According to r2SCAN+SOC, holes in SeS in C2 has a highest power factor over relaxation time (300 K) of 11 ×10¹⁰ W/(m K² s), a highest power factor over relaxation time (600 K) of 30 ×10¹⁰ W/(m K² s) and a highest power factor over relaxation time (900 K) of 45 ×10¹⁰ W/(m K² s).
At the r2SCAN+rVV10 level, Pnma Cr3C(011) on Fddd Sc2Se3(001) shows a shortest distance across of 2.43 Å and an interface dipole of 0.22 eV.
According to r2SCAN, the (111) facet of double perovskite La2MgTiO6 (remark: perhaps lowered by a distortion) has a surface energy of 1.21 J/m².
At the r2SCAN level, Mn4FeGe in Cmmm shows a shear modulus of 58.6 GPa, a Young's modulus of 148 GPa, a Poisson ratio of 0.26, a density of 7.22 g/cm³, a hydrostatic bulk modulus of 104 GPa and a universal anisotropy index of 4.4.